Simulation summary

| formula | space group | theory | result |
|---|---|---|---|
| Ba<sub>2</sub>PdSn<sub>2</sub> | No. 12 | DFT-r2SCAN | ρλ along the worst axis 214 ×10⁻¹⁶ Ω m² |
| Ba2Ga5Ge | Cmcm | DFT-r2SCAN | ρλ along the worst axis 48.0 ×10⁻¹⁶ Ω m² |
| Ta<sub>3</sub>Nb<sub>2</sub>Fe<sub>2</sub> | No. 139 | DFT-r2SCAN | ρλ along the worst axis 24.9 ×10⁻¹⁶ Ω m² |
| Y<sub>6</sub>RhAu<sub>5</sub> | No. 71 | DFT-r2SCAN | ρλ along the worst axis 16.4 ×10⁻¹⁶ Ω m² |
| Co<sub>2</sub>PdSe<sub>4</sub> | No. 12 | DFT-r2SCAN | ρλ along the worst axis 35.3 ×10⁻¹⁶ Ω m² |
| TmAgSn | P-62m | DFT-r2SCAN | ρλ along the worst axis 104 ×10⁻¹⁶ Ω m² |
| AgMn<sub>2</sub>Se<sub>4</sub> | No. 10 | DFT-r2SCAN | ρλ along the worst axis 39.5 ×10⁻¹⁶ Ω m²; transport spin polarisation 100 % |
| BaPtBi<sub>2</sub> | No. 63 | r2SCAN+rVV10 | ρλ along the worst axis 59.4 ×10⁻¹⁶ Ω m² |